crystal, symmetry, system, method, remark, result
La2HfTiO4N2, Pc, start: r²SCAN, G0W0 from r2SCAN, -, least direct gap by G0W0 from r2SCAN 3.67 eV; excess of the least direct gap over the band gap by G0W0 from r2SCAN 0.08 eV
triclinic Tl2MnAuBr6, "P1, triclinic", -, r2SCAN+U+rVV10, -, electron density of states mass 1.7 m_e; effective density of conduction states at 300 K 5.7e+19 per cm³; distance to the next conduction band of its spin 2.18 eV; distance to the conduction bottom of the other spin 2.09 eV; hole mass 1.5 m_e; hole density of states mass 1.9 m_e
cubic Rb2LiDyBr6, "Fm-3m, cubic", -, hybrid DFT (HSE06), 4f levels left out, calculated least direct gap 5.37 eV
monoclinic La3CuO6(110) surface, "P2/m, monoclinic", 6.3 Å thick film, r2SCAN+D3(BJ)-ATM, -, surface energy 0.92 J/m2
rhombohedral Ba13Y6F43, "R3, rhombohedral", -, DFT (r2SCAN), -, mean Bader charge (Ba) 1.69 e; mean Bader charge (Y) 2.41 e; mean Bader charge (F) -0.85 e
"a-Si–Al–Y–O–N (17.3 at.% Si, 11.8 at.% Al, 10.2 at.% Y, 46.7 at.% O and 14 at.% N)", -, -, hybrid DFT (HSE06), a learned potential made the glass, calculated gap with tail states 4.570 eV
orthorhombic ScMgPt4Si2, "Amm2, orthorhombic", -, DFT (r2SCAN), -, elastic constant (C44) 89.4 GPa; elastic constant (C55) 55.1 GPa; elastic constant (C66) 72.5 GPa
monoclinic Ba3Al6Si2O16, "C2, monoclinic", -, DFT (r2SCAN), -, energy above competing phases 40 meV/atom
Co3ZnGa3, P21/m, -, DFT (r2SCAN), -, largest atomic moment 0.96 μB; magnetisation 0.00 T; size of the spin polarisation at Fermi level 0.00 %; lead of parallel spins over the best other order -29 meV per magnetic atom
monoclinic Rb2ThPbSeS3, "Pm, monoclinic", -, hybrid DFT (HSE06), doubtful, hole mass (harmonic mean over directions) 0.591 m_e
amorphous Ta0.6La0.4O2.1 on 4H-SiC, -, -, r2SCAN with hybrid band edges, a learned potential made the glass; this method failed a lab check: barrier for electrons, electron barrier 0.305 eV
Ag2ZrSn, P4/mmm, -, DFT (r2SCAN), -, mean Bader basin volume (Ag) 20.2 Å³; mean Bader basin volume (Zr) 15.7 Å³; mean Bader basin volume (Sn) 24.0 Å³
K2TlAgF6, P21/c, -, DFT (r2SCAN), -, energy above hull 24 meV/atom; cohesive energy 3.48 eV/atom; density 4.88 g/cm³; formation energy with spin-orbit coupling -2.271 eV/atom
Nb2O5(100)/cubic ZnS(110) junction, -, -, r2SCAN+rVV10, -, work of separation 0.42 J/m²; shortest distance across 2.04 Å; interface dipole -0.45 eV
cubic HfMnCoSn, "F-43m, cubic", -, BEEF-vdW, -, lowest optical phonon at the zone centre (negative if imaginary) 164.6 cm⁻¹
orthorhombic Y3CoAl3, "Imm2, orthorhombic", -, DFT (r2SCAN), -, formation energy -0.38 eV/atom
CdHgZnSe3, Cm, "(010) surface, 8.4 Å film", DFT (PBEsol), -, surface energy 0.29 J/m2
tetragonal SrMnGa3, "I-4m2, tetragonal", -, DFT (r2SCAN), -, quadrupole coupling size (Mn) 24.7 MHz; highest NQR line (Mn) 7.40 MHz
triclinic Y4Zr3O12, "P1, triclinic", -, hybrid DFT (HSE06), -, electronic permittivity 4.01; refractive index 2.00; birefringence 0.040; reflectance below the gap 0.112; electronic polarisability 29.8 Å³ per formula unit
tetragonal ordered In0.5Ga0.5S, "I4/mcm, tetragonal", -, DFT (r2SCAN), -, elastic constant (C11) 70.7 GPa; elastic constant (C12) 24.0 GPa; elastic constant (C13) 12.3 GPa; elastic constant (C33) 119 GPa; elastic constant (C44) 26.8 GPa; elastic constant (C66) 16.4 GPa
monoclinic Sr2GaIrO6, "C2/m, monoclinic", -, DFT (r2SCAN), -, density 7.43 g/cm³; energy above competing phases 17 meV/atom; cohesive energy 5.20 eV/atom; states at Fermi level 0.28 per eV per atom
monoclinic NiPd2Sb4, "C2/m, monoclinic", -, DFT (r2SCAN), -, permittivity at 633 nm (ε1) -9.4; permittivity at 633 nm (ε2) 26
monoclinic YSe2, "P21/c, monoclinic", -, HSE06 + SOC, -, undoped conductivity over relaxation time (300 K) 0.00012 ×10¹⁸ per Ω m s; undoped conductivity over relaxation time (600 K) 0.057 ×10¹⁸ per Ω m s; undoped conductivity over relaxation time (900 K) 0.55 ×10¹⁸ per Ω m s
rhombohedral LaMg2Cu2Ge2, "R-3m, rhombohedral", -, DFT (r2SCAN), -, absorption of a small sphere in water (400 to 700 nm) 11 μm²/μm³; absorption of a small sphere in water (700 to 1350 nm) 4.5 μm²/μm³